Simulation summary

When Cu6 Ni1 Pt5 (Immm) is calculated with r2SCAN meta-GGA, the Ni 3d projected DOS at the Fermi level (states/eV per Ni atom) is 1.71, the Pt 5d projected DOS at the Fermi level (states/eV per Pt atom) is 0.53 and the Cu 3d projected DOS at the Fermi level (states/eV per Cu atom) is 0.29. When W11MoO36 (Pmmm) is calculated with r2SCAN meta-GGA, the energy above hull (E_hull) is 53 meV/atom, the E_coh is 6.31 eV atom⁻¹, the theoretical density is 6.24 g/cm3 and the formation energy E_f calculated with spin–orbit coupling (SOC) is -2.227 eV atom⁻¹. We ran r2SCAN+rVV10 on Al1 Ba2 Te5 Y1 (Cmc2_1) and found that its electron band mass is 0.46 m_e. When the 121Sb Mössbauer spectrum of ordered Ga0.875Al0.125Sb (F-43m) is calculated with r2SCAN+rVV10, the mean IS (vs. InSb) is 0.84 mm/s. When Au3 Si1 Y2 (Fmmm) is calculated with r2SCAN meta-GGA, the ρ × λ (worst axis) is 21.7 ×10⁻¹⁶ Ω m². When Sb2Te3 on HfSSe is calculated with r2SCAN+rVV10 with HSE06 band edges, the conduction-band offset (Sb2Te3 minus HfSSe) is 0.218 eV. We ran r2SCAN meta-GGA on Ta4 Zn3 (P6/mmm) and found that its CIELAB lightness is 80, its CIE 1976 a* coordinate is -2, its CIELAB b* is 0.00 and its CIELAB chroma C* is 2. We ran PBEsol+DMFT on Ca2 Mn1 O6 Se1 (I4/m) (remark: not the ground state) and found that its max. long-lived d moment (PM state) is 3.110 μ_B and its largest instantaneous d-shell magnetic moment is 3.308 μ_B. We ran r2SCAN with HSE06 band edges on an Al interstitial defect in rock salt magnesium oxide (remark: further charges may be stable) and found that its no-phonon line energy for hole trapping by the defect in charge state +2 is 4.44 eV, its structural relaxation energy after a defect of charge +2 captures a hole is 2.46 eV, its mean phonon energy ħω for hole capture at q = +2 is 48 meV, its lower bound on the electron–phonon coupling strength (Huang–Rhys S) for hole capture at defect charge +2 is 51.4, its ΔEb (classical, nonradiative hole capture, q = +2) is 0.40 eV and its vertical emission energy for radiative hole capture by the +2 state is 1.98 eV. When Sr2ZnIn3 (Cm) is calculated with r2SCAN meta-GGA, the absorptive part ε2 of the interband dielectric function averaged from 800 to 2500 nm is 23. We ran r2SCAN meta-GGA on Au2 Ca1 Mg5 (Immm) and found that its average Bader volume of Ca is 16.3 Å^3, its average Bader volume of Mg is 11.7 Å^3 and its average Bader volume of Au is 53.1 Å^3. We ran r2SCAN meta-GGA on Cd1 O6 Pd1 Rh2 (Cmmm) and found that its Pd atomic magnetic moment μ(Pd) is -0.04 μ_B and its Rh atomic magnetic moment μ(Rh) is 0.41 μ_B.